r2SCAN+rVV10 with HSE06 band edges predicts that Bi on Se's site in Bi2O2Se (space group C2/c) (remark: further charges may be stable) has a FWHM at 300 K of the luminescence from hole capture by a centre of charge -1 of 0.34 eV. r2SCAN with HSE06 band edges predicts that a Mg-site vacancy (VMg) in Mg6SeS5 (space group C2/m, #12) (Wyckoff 8j, x = 0.24, y = 0.33, z = 0.75) has a luminescence band width at 300 K for capture of an electron by the defect with charge -1 of 0.42 eV. r2SCAN+rVV10 with HSE06 band edges gives Dy-site Ca (CaDy) in DyNa3Cl6 (space group P2_1/c, #14) (remark: further charges may be stable) a luminescence band width at 300 K for capture of an electron by the defect with charge 0 of 0.80 eV. r2SCAN with HSE06 band edges predicts that Zn-site Ni (NiZn) in Zn3TeS2 (space group Cc, #9) (Wyckoff site 4a, x = 0.04, y = 0.4, z = 0.03) has a FWHM at 300 K of the luminescence from hole capture by a centre of charge -1 of 0.25 eV.